- amorphous Hf44Zr38Y18 oxide: r2SCAN+rVV10 (remark: a learned potential made the glass; this method failed its lab check; its conductivities tend to be low) Allen-Feldman thermal conductivity (600 K) 1.05 W/(m K)
- Ge-Se-S glass (39 at.% Se and 21 at.% S, balance Ge): r2SCAN+rVV10 (remark: a learned potential made the glass; this method failed its lab check; its conductivities tend to be low) Allen-Feldman thermal conductivity (100 K) 0.158 W/(m K), Allen-Feldman thermal conductivity (150 K) 0.171 W/(m K), Allen-Feldman thermal conductivity (200 K) 0.177 W/(m K), Allen-Feldman thermal conductivity (250 K) 0.180 W/(m K), Allen-Feldman thermal conductivity (400 K) 0.184 W/(m K), Allen-Feldman thermal conductivity (500 K) 0.185 W/(m K)